film of tetragonal CuAl2(211) on B3 AlSb(110)
functional: r2SCAN+rVV10
remark: this method failed a lab check: work of separation
work of separation: 1.18 J/m²

ilmenite-type NiTiO3
functional: PBEsol+U
electronic permittivity: 5.96
ionic permittivity: 14.2
refractive index: 2.44
birefringence: 0.193
reflectance below the gap: 0.175
electronic polarisability: 7.47 Å³ per formula unit

ordered Mg0.25Cd0.75S (space group #31)
functional: r2SCAN+rVV10
net moment: 0.00 μB per atom

Yb2Ti2O7 (space group #227)
functional: DFT (LDA)
elastic constant C33: 356 GPa
elastic constant C44: 101 GPa
elastic constant C66: 101 GPa

Sc2Te2S2O13 (space group #2)
functional: r2SCAN shifted to the HSE06 gap
onset of direct absorption at 1 per μm: 5.29 eV
calculated onset above band gap: 0.11 eV
onset of direct absorption at 10 per μm: 5.61 eV
direct absorption at 589 nm: 0.00 per μm
efficiency of an ideal solar cell 0.5 μm thick by direct absorption: 0.0 %

Ba3PtS2 (space group #71)
functional: r2SCAN+rVV10 shifted to the HSE06 gap
refractive index at long wavelengths: 2.52
electronic permittivity: 6.35
refractive index at 589 nm: 2.85
birefringence at long wavelengths: 0.063
birefringence at 589 nm: 0.147
onset of direct absorption at 1 per μm: 2.58 eV

K2Ag2GeSe4 (space group #70)
functional: r2SCAN+rVV10
mean Bader basin volume (K): 22.2 Å³
mean Bader basin volume (Ag): 24.1 Å³
mean Bader basin volume (Ge): 15.6 Å³
mean Bader basin volume (Se): 34.1 Å³

half-Heusler TiIrAs
functional: DFT-r2SCAN
calculated band gap: 1.13 eV

Y3SbO7 (space group #63)
functional: DFT-r2SCAN
mean Bader charge (Y): 2.26 e
mean Bader charge (Sb): 3.09 e
mean Bader charge (O): -1.41 e

Y2RhBi (space group P21/m)
functional: r2SCAN+rVV10
reflectance (450 nm): 45 %
reflectance (550 nm): 46 %
reflectance (633 nm): 49 %
reflectance (650 nm): 49 %

ordered In0.8Al0.2P (space group #160)
functional: GFN1-xTB (tight binding)
remark: without LO-TO splitting
top optical phonon: 372 cm⁻¹

BaMnB2O5 (space group #14), at 600 K
functional: r2SCAN+U
cubic forces at classical thermal displacements percent of harmonic: 20
four phonon percent of heat carrying phonons scattering: 13
tunnelling percent of conductivity: 32

crystalline Ir3Zn on amorphous HfO2, interfacial oxygen 4.5 nm⁻²
functional: DFT-r2SCAN
remark: a learned potential made the glass
work function of the parted electrode: 5.805 eV
unrelaxed work of separation: 2.006 J/m²

Cs3SbTe4 (space group I-43m)
functional: r2SCAN+rVV10 shifted to the HSE06 gap
direct absorption at 589 nm: 2.0 per μm
efficiency of an ideal solar cell 0.5 μm thick by direct absorption: 16.7 %

TiAuZn4 (space group #191)
functional: DFT-r2SCAN
volume: 15.0 Å³ per atom

Ba4As3 (space group I-43d)
functional: r2SCAN+rVV10
energy of formation: -1.32 eV per atom